tetragonal V2In (space group I4/mmm, No. 139) | r2SCAN+rVV10 | unit cell volume: 96.36 Å³ | number of atoms in the cell: 6
orthorhombic DySBr (space group Pmmn, No. 59) | r2SCAN+D3(BJ) | unit cell volume (Z = 2): 173.7 Å³ | volume per atom: 28.95 Å³